| Formula | Symmetry | Method | Result |
|---|---|---|---|
| ZrBeP | P63/mmc | r2SCAN meta-GGA | volume of the conventional unit cell 82.26 Å³; number of formula units Z 2; volume per atom 13.71 Å³ |
| ErAuSn | F-43m | CHGNet 0.3.0 (machine-learned potential) | volume of the conventional unit cell (12 atoms) 301.4 Å³; volume per atom 25.12 Å³ |
| Pt7Au3Se20 | P2/m | r2SCAN+rVV10 | volume of the conventional unit cell (30 atoms) 622.5 Å³ |
| α-Sb2Te3 | - | PET-OMAD-S+D3(BJ) (machine-learned potential) | volume of the conventional unit cell (hexagonal axes) 444.3 Å³; number of atoms in the cell 15; volume per atom 29.62 Å³ |
| Zn2SSe | P3m1 | GGA-PBEsol | volume of the conventional unit cell 83.20 Å³; number of atoms in the cell 4; volume per atom 20.80 Å³ |
| K2Cu3O2Cl | R-3m | r2SCAN+rVV10 | volume of the conventional unit cell (hexagonal axes) 432.5 Å³; number of atoms in the cell 24 |
| BaAg2SiTe3Se | Cm | r2SCAN meta-GGA | volume of the conventional unit cell 494.2 Å³; number of atoms in the cell 16 |
| Zr2AgGa | P4/mmm | WC | volume of the conventional unit cell (Z = 1) 74.34 Å³ |